Formula, Space group, System, Method, "Average lattice thermal conductivity at 300 K (BTE, r2SCAN) with the atomic mass of one element changed [W/(m K)]", "Largest eigenvalue of κ_lat (r2SCAN, phonon BTE, T = 300 K, one element's mass altered) [W/(m K)]", "Lattice thermal conductivity along the least conductive direction at 300 K (BTE, r2SCAN, one element's atomic mass modified) [W/(m K)]", r2SCAN-BTE phonon thermal conductivity anisotropy factor (highest/lowest direction) at 300 K after changing the atomic mass of one element, "r2SCAN BTE isotope-pure κph at T = 300 K, averaged over directions, with one element assigned a different mass [W/(m K)]", Average phonon linewidth-to-frequency ratio at 300 K from the r2SCAN Boltzmann transport equation with the mass of one element modified [%]
Ba2ZnS3, Pnma, "temperature: 300, mass of: Ba, mass: 40.0", "Boltzmann equation in r2SCAN+rVV10, with Ba's mass set to 40", 2.65, 3.26, 2.21, 1.48, 2.68, 1.76